DFT results

Within r²SCAN+rVV10 and r²SCAN, chalcopyrite CdSb₂Si is found to have a strongest IR peak position of 338 cm^-1, an intensity of the strongest IR band of 135 km/mol, a combined IR intensity of all vibrational modes of 341 km/mol and a highest polar longitudinal optical phonon frequency of 341 cm^-1.

Within r²SCAN and HSE06, MgO₂₄Pt₃S₆ (R3) is found to have a strongest IR peak position of 907 cm^-1, an intensity of the strongest IR band of 6422 km/mol, a combined IR intensity of all vibrational modes of 29051 km/mol and a highest polar longitudinal optical phonon frequency of 1316 cm^-1.

Within r2SCAN, BaMgO₈Si₂Sr₂ (P-3m1) is found to have a strongest IR peak position of 887 cm^-1, an intensity of the strongest IR band of 2705 km/mol, a combined IR intensity of all vibrational modes of 8846 km/mol and a highest polar longitudinal optical phonon frequency of 1078 cm^-1.

Within r²SCAN+rVV10 and r²SCAN, ε-GaTe is found to have a strongest IR peak position of 181 cm^-1, an intensity of the strongest IR band of 141 km/mol, a combined IR intensity of all vibrational modes of 201 km/mol and a highest polar longitudinal optical phonon frequency of 203 cm^-1.

Within r²SCAN+U and HSE06, FeO₁₂P₃SnSr (R-3) is found to have a strongest IR peak position of 1041 cm^-1, an intensity of the strongest IR band of 2776 km/mol, a combined IR intensity of all vibrational modes of 15708 km/mol and a highest polar longitudinal optical phonon frequency of 1244 cm^-1.

Within r²SCAN+U and HSE06, Ni₂O₆SnZr (R3) is found to have a strongest IR peak position of 391 cm^-1, an intensity of the strongest IR band of 1850 km/mol, a combined IR intensity of all vibrational modes of 8132 km/mol and a highest polar longitudinal optical phonon frequency of 719 cm^-1.

Within r²SCAN+rVV10 and r²SCAN, Ba4TeSe3 (Pmmm) is found to have a strongest IR peak position of 98 cm^-1, an intensity of the strongest IR band of 354 km/mol, a combined IR intensity of all vibrational modes of 1419 km/mol and a highest polar longitudinal optical phonon frequency of 169 cm^-1.

Cs2PdH4 (P42/mnm) was studied in r²SCAN+rVV10 and r²SCAN, where its strongest IR peak position equals 1505 cm^-1, its intensity of the strongest IR band equals 1729 km/mol, its combined IR intensity of all vibrational modes equals 3938 km/mol and its highest polar longitudinal optical phonon frequency equals 1564 cm^-1.